First-principles data

Crystal & Space group & Method & Result \\
\hline
B2 AuZn & - & WC & unit cell volume (2 atoms) 30.72 Å³ \\
tetradymite (Bi2Te2S) & R-3m & r²SCAN+D4 & unit-cell volume (hexagonal axes, 15 atoms) 483.9 Å³ \\
AuAlGeSe4 & I-4 & WC & unit-cell volume 336.7 Å³; number of formula units Z 2 \\
B11 TiAg & P4/nmm & EAM (force field) & unit cell volume (Z = 2) 70.80 Å³ \\
Cl$_{4}$CsLa & No. 166 & DFT (PBE) & unit cell volume (hexagonal axes) 621.9 Å³; number of formula units Z 3; volume per atom 34.55 Å³ \\
Ga$_{2}$Na$_{5}$ & No. 166 & DFT (PBEsol) & unit cell volume (hexagonal axes) 534.3 Å³; number of formula units Z 3 \\
cubic BaCl$_{2}$ & No. 225 & DFT-LDA & volume of the unit cell (Z = 4) 364.3 Å³ \\
K$_{3}$O$_{8}$ScV$_{2}$ & No. 164 & DFT (PBE) & cell volume V 222.2 Å³; number of formula units Z 1 \\
α-PbO2-type O$_{2}$Sn & No. 60 & vdW-DF & volume of the conventional unit cell 157.1 Å³; number of atoms in the cell 12 \\
Al$_{2}$BSb$_{3}$ & No. 119 & DFT (r2SCAN) & cell volume V (Z = 2) 307.4 Å³ \\
hcp Ta & P63/mmc & RPBE & unit cell volume (2 atoms) 38.26 Å³ \\
ScIn3GaN5 & R3m & DFT (r2SCAN) & unit cell volume (hexagonal axes) 436.1 Å³; number of atoms in the cell 30 \\